First-principles data

Calculations on calcite-type barium carbonate with r2SCAN+rVV10 yield a volume of the unit cell (hexagonal axes) of 503.4 Å³, a number of atoms in the cell of 30 and a volume per atom of 16.78 Å³.
With r2SCAN+rVV10, we obtain for Tl₂Rh₂USe₆ (space group C2/m) a volume of the unit cell of 558.1 Å³ and a number of formula units Z of 2.
Calculations on Rh2Bi (space group Fm-3m) with rSCAN yield a volume of the unit cell (12 atoms) of 236.0 Å³ and a volume per atom of 19.67 Å³.
Calculations on η-Ti$_3$N$_2$ with LDA yield a volume of the unit cell (hexagonal axes) of 160.4 Å³ and a number of atoms in the cell of 15.
Calculations on HfSiSe (space group P4/nmm) with LDA yield a volume of the unit cell of 103.6 Å³, a number of atoms in the cell of 6 and a volume per atom of 17.27 Å³.
Calculations on Co$_4$FeTa (space group No. 216) with PBEsol yield a volume of the unit cell of 277.5 Å³, a number of formula units Z of 4 and a volume per atom of 11.56 Å³.
Calculations on aluminum phosphate (space group No. 4) with SevenNet-l3i5 (machine-learned potential) yield a volume of the unit cell (12 atoms) of 196.3 Å³ and a volume per atom of 16.36 Å³.
With r2SCAN+D3(BJ)-ATM, we obtain for LaBiAl2O6 (space group R32) a volume of the unit cell (hexagonal axes, Z = 3) of 323.0 Å³.
Calculations on Ga$_6$Cs (space group No. 221) with SevenNet-l3i5 (machine-learned potential) yield a volume of the unit cell of 242.9 Å³ and a number of atoms in the cell of 7.
Calculations on ZnCd$_2$MgS$_4$ (space group No. 82) with r2SCAN yield a volume of the unit cell of 369.6 Å³, a number of formula units Z of 2 and a volume per atom of 23.10 Å³.
Calculations on Pb$_2$CoLaSi (space group No. 42) with r2SCAN yield a volume of the unit cell of 459.7 Å³, a number of formula units Z of 4 and a volume per atom of 22.99 Å³.
Calculations on ZrP$_2$O$_6$F$_2$ (space group No. 164) with vdW-DF3-opt2 yield a volume of the unit cell (11 atoms) of 151.7 Å³.
Calculations on AuZn$_2$SbO$_6$ (space group No. 55) with r2SCAN+rVV10 yield a volume of the unit cell (Z = 2) of 233.6 Å³.
With BLYP, we obtain for PtRh4 (space group I4/m) a volume of the unit cell (Z = 2) of 152.2 Å³.
Calculations on TlNi$_2$PbF$_9$ (space group No. 15) with PBE+U yield a volume of the unit cell of 729.0 Å³ and a number of formula units Z of 4.
With r2SCAN, we obtain for Al$_9$Co$_3$Y$_2$ (space group No. 63) a volume of the unit cell (56 atoms) of 868.6 Å³.
With HISS, we obtain for rubidium tellurite (space group No. 150) a volume of the unit cell of 275.4 Å³ and a number of atoms in the cell of 12.
With r2SCAN, we obtain for Ag$_3$Sb (space group No. 25) a volume of the unit cell (Z = 1) of 78.85 Å³.
With r2SCAN, we obtain for ordered In$_{0.5}$Ga$_{0.5}$ (space group No. 221) a volume of the unit cell of 44.96 Å³, a number of atoms in the cell of 2 and a volume per atom of 22.48 Å³.
With r2SCAN, we obtain for V2RhPd3 (space group Pmm2) a volume of the unit cell of 85.02 Å³ and a number of formula units Z of 1.
Calculations on Si$_2$GeC (space group No. 115) with PBEsol yield a volume of the unit cell of 60.12 Å³ and a number of formula units Z of 1.
Calculations on SnTiSr$_2$O$_6$ (space group No. 123) with WC yield a volume of the unit cell of 127.8 Å³ and a number of formula units Z of 1.
With r2SCAN+U, we obtain for Co$_2$BaO$_4$ (space group No. 82) a volume of the unit cell (14 atoms) of 221.6 Å³.
Calculations on Ta7Nb (space group I4/mmm) with r2SCAN yield a volume of the unit cell (16 atoms) of 288.5 Å³.